{"formula": "CrAu₈In₂ intermetallic", "sg": "Immm", "xc": "r²SCAN", "3d orbital population per Cr atom (occupied states)": 5.0, "centroid of the occupied Cr 3d PDOS (EF = 0) [eV]": -1.51, "5d orbital population per Au atom (occupied states)": 9.7, "centroid of the occupied Au 5d PDOS (EF = 0) [eV]": -4.57, "5s orbital population per In atom (occupied states)": 1.3, "centroid of the occupied In 5s PDOS (EF = 0) [eV]": -6.22}
{"formula": "barium copper cadmium fluoride BaCuCdF₇", "sg": "P2₁/c", "xc": "r²SCAN+U", "calculated direct gap Eg^dir [eV]": 1.98, "calculated band gap in the presence of spin-orbit coupling [eV]": 1.95}